Task: estimate the DFT (LDA) result for Ta2AgAl (#139).
Answer: atomic volume 16.2 Å³ per atom